According to r2SCAN meta-GGA, BaMn₂O₃ [Immm, #71] has a unit cell volume of 167.5 Å³ and a number of atoms in the cell of 12.

At the MS-PBEl level, rutile-type ZrO₂ [P4₂/mnm, #136] shows a cell volume V of 78.29 Å³ and a number of formula units Z of 2.

According to SevenNet-l3i5 (machine-learned potential), MnIn₁₂ [Im3̄, #204] has a cell volume V (26 atoms) of 665.6 Å³ and a volume per atom of 25.60 Å³.

At the B3LYP level, stibiocolumbite (NbSbO₄) shows a unit-cell volume (24 atoms) of 344.2 Å³.

According to r²SCAN, at 300 K with vibrations, Be3Al2Si6O18 [P6/mcc] has a volume of the conventional unit cell of 682.1 Å³ and a number of formula units Z of 2.

At the PET-OMAD-S (machine-learned potential) level, NaAuC₂ [C2/m, #12] shows a unit cell volume of 143.3 Å³ and a number of atoms in the cell of 8.

At the r²SCAN+SOC level, PtB [I4₁/amd, #141] shows a unit cell volume (Z = 8) of 173.5 Å³.

At the PBEsol+SOC level, BaAgSn [P4/nmm, #129] shows a cell volume (6 atoms) of 181.3 Å³ and a volume per atom of 30.22 Å³.

According to GGA-PBE, LaLuO₃ [P3m1, #156] has a unit cell volume (5 atoms) of 73.19 Å³.

At the GGA-PBEsol level, Sr₃TiRuO₇ [I4mm, #107] shows a unit cell volume (24 atoms) of 305.0 Å³.

At the MACE-MPA-0 (machine-learned potential) level, In₂GaAlO₆ [Cm, #8] shows a cell volume V of 240.2 Å³ and a number of atoms in the cell of 20.

According to r²SCAN+D3(BJ)-ATM, IrIn2O6 [Pnnm] has a volume of the conventional unit cell of 234.8 Å³ and a number of atoms in the cell of 18.